DFT results

- PtHI (#40): r2SCAN+rVV10 calculated band gap 1.48 eV